{"compound": "Cd3Zn3S2Se4", "space_group": "Cm", "system": "Al substituting for Zn (site 2 of 3), 1 in 9", "method": "HSE06 hybrid DFT", "theoretical largest gap near E_F [eV]": 1.956, "theoretical energy gap between occupied and unoccupied states [eV]": 0.000}
{"compound": "wurtzstannite Cu2ZnGeS4", "method": "HSE06 hybrid DFT", "theoretical largest gap near E_F [eV]": 1.831, "theoretical energy gap between occupied and unoccupied states [eV]": 1.831, "expt.": "band gap 2.1 eV (orthorhombic)"}
{"compound": "FrNaH2", "space_group": "P4/nmm", "method": "r2SCAN+rVV10", "theoretical largest gap near E_F [eV]": 2.983, "theoretical energy gap between occupied and unoccupied states [eV]": 2.983}
{"compound": "Cd2ZnSeTe2", "space_group": "P3m1, #156", "method": "HSE06 hybrid DFT", "theoretical largest gap near E_F [eV]": 0.990, "theoretical energy gap between occupied and unoccupied states [eV]": 0.990}
{"compound": "Ba3Sb2O", "space_group": "Pbam", "system": "Bi substituting for Sb (site 1 of 2), 1 in 16", "method": "HISS", "theoretical largest gap near E_F [eV]": 1.156, "theoretical energy gap between occupied and unoccupied states [eV]": 1.156}
{"compound": "monoclinic LaTaO4", "space_group": "P21/c, #14", "system": "C atom occupying an O lattice site (site 3 of 4), 6.25% C substitution", "method": "HSE06 hybrid DFT", "theoretical largest gap near E_F [eV]": 2.252, "theoretical energy gap between occupied and unoccupied states [eV]": 2.252, "M_tot per cell [Bohr magnetons]": 2}
{"compound": "Rb3MgH5", "space_group": "I4/mcm, #140", "system": "Bi atom occupying a Mg lattice site, 1 out of 4", "method": "r2SCAN meta-GGA", "theoretical largest gap near E_F [eV]": 1.100, "theoretical energy gap between occupied and unoccupied states [eV]": 1.100}
{"compound": "CsNa2H2F", "space_group": "Immm, #71", "method": "HSE06 hybrid DFT", "theoretical largest gap near E_F [eV]": 3.754, "theoretical energy gap between occupied and unoccupied states [eV]": 3.754}
{"compound": "defect wurtzite HC2N3", "system": "neutral missing H atom, cell size N_atoms = 48", "method": "DFT (PBEsol)", "theoretical largest gap near E_F [eV]": 3.581, "theoretical energy gap between occupied and unoccupied states [eV]": 0.363}
{"compound": "Li2AlBS4", "space_group": "I-4, #82", "system": "Ge atom occupying a B lattice site, 1 out of 8", "method": "r2SCAN+D3(BJ)", "theoretical largest gap near E_F [eV]": 2.321, "theoretical energy gap between occupied and unoccupied states [eV]": 0.503}
{"compound": "In8P5As3", "space_group": "Cm, #8", "system": "Ga atom occupying an In lattice site (site 4 of 6), 12.5% Ga substitution", "method": "DFT (PBEsol)", "theoretical largest gap near E_F [eV]": 0.236, "theoretical energy gap between occupied and unoccupied states [eV]": 0.236}